First-principles data

Task: estimate the r²SCAN+rVV10 result for ZrFeTe2 (#53).
Answer: DOS at the Fermi level 0.48 per eV per atom

Task: estimate the DFT (r2SCAN) result for Al3Ni2Sc (#191).
Answer: Sc 3d PDOS at E_F (states/eV/Sc atom) 0.75, Ni 3d PDOS at E_F (states/eV/Ni atom) 0.31 and Al 3p PDOS at E_F (states/eV/Al atom) 0.21

Task: estimate the DFT (r2SCAN) result for Co5Al6 (Immm) (remark: the magnetic order is undecided).
Answer: magnetization M 0.00 μ_B/atom

Q: What does hybrid DFT (HSE06) give for interstitial Al (Al(i)) in AlScO3 perovskite (#62) (remark: further charges may be stable)?
A: The (3+/2+) triple donor level above the valence band is 4.77 eV, the (3+/2+) triple donor level below the conduction band is 1.81 eV, the (2+/1+) double donor level above the valence band is 5.72 eV and the (2+/1+) double donor level below the conduction band is 0.85 eV.